According to GGA-PBEsol, tetragonal ZrNb3Fe8 (space group P-4m2) has a unit-cell volume (Z = 1) of 152.9 Å³ and a volume per atom of 12.74 Å³.
According to GGA-PBEsol, SrAg2Zn (space group R-3m) has a unit-cell volume (hexagonal axes) of 281.4 Å³ and a number of formula units Z of 3.
At the r²SCAN level, rhombohedral Cs2BaSnF6 (space group R3) shows a unit-cell volume (hexagonal axes) of 673.2 Å³ and a number of formula units Z of 3.
According to r2SCAN+rVV10, triclinic BiMoS3 (space group P1) has a unit-cell volume (Z = 12) of 1334 Å³.
According to GGA-PBEsol, monoclinic Mn3NiF8 (space group P2/m) has a unit-cell volume of 147.4 Å³ and a number of atoms in the cell of 12.
At the GGA-PBEsol level, TiCo2Si (space group Fm-3m) shows a unit-cell volume of 183.5 Å³ and a number of atoms in the cell of 16.
At the r²SCAN level, monoclinic Lu2CuRuO6 (space group P21/c) shows a unit-cell volume (20 atoms) of 227.8 Å³.
According to SCAN, BaSrHfNbO6 (space group F-43m) has a unit-cell volume (40 atoms) of 554.1 Å³ and a volume per atom of 13.85 Å³.
At the GGA-PBEsol level, LiCu2Si (space group Fm-3m) shows a unit-cell volume of 183.3 Å³, a number of atoms in the cell of 16 and a volume per atom of 11.46 Å³.
According to r2SCAN+rVV10, Cd(OH)Br (space group P63mc) has a unit-cell volume of 128.0 Å³ and a number of atoms in the cell of 8.
According to r2SCAN+rVV10, monoclinic AlI3 (space group P21/c) has a unit-cell volume of 654.7 Å³ and a number of formula units Z of 4.
According to GGA-PBE, rock-salt TiC has a unit-cell volume (Z = 4) of 81.55 Å³.
According to WC, fcc Ir (space group Fm-3m) has a unit-cell volume of 56.76 Å³ and a number of atoms in the cell of 4.
According to PW91, GeSi2 (space group P-3m1) has a unit-cell volume of 130.8 Å³, a number of formula units Z of 2 and a volume per atom of 21.80 Å³.
At the r²SCAN level, rhombohedral Zr2ZnAl3 (space group R-3m) shows a unit-cell volume (hexagonal axes) of 310.9 Å³, a number of formula units Z of 3 and a volume per atom of 17.27 Å³.
According to SG4, tetragonal Cu2ZnGeTe4 (space group I-42m) has a unit-cell volume of 424.0 Å³ and a number of atoms in the cell of 16.
According to PET-MAD-S 1.6 (machine-learned potential), monoclinic Sb4S3Te3 (space group C2/m) has a unit-cell volume (20 atoms) of 600.9 Å³.
At the HSE level, VO2 (space group P-1) shows a unit-cell volume of 136.4 Å³ and a number of formula units Z of 4.
According to vdW-DF2, rhombohedral Sn4SSeTe2 (space group R-3m) has a unit-cell volume (hexagonal axes) of 794.0 Å³ and a number of formula units Z of 3.
At the r²SCAN level, monoclinic NaInAs2O7 (space group C2/c) shows a unit-cell volume of 1177 Å³ and a number of formula units Z of 8.
At the GGA-PBEsol level, cubic Mg2Cu (space group Fm-3m) shows a unit-cell volume (Z = 4) of 240.3 Å³.
According to DFT-LDA, tetragonal SrZrO2Te (space group P4mm) has a unit-cell volume of 101.5 Å³ and a number of formula units Z of 1.
At the GGA-PBEsol level, monoclinic Ca2TaO3 (space group C2/m) (remark: doubtful: it relaxed to a cell whose proportions differ from the given one's by over 8%) shows a unit-cell volume (Z = 2) of 144.0 Å³.
According to r²SCAN, Lu2CdS4 (space group Fd-3m) has a unit-cell volume of 1359 Å³ and a number of atoms in the cell of 56.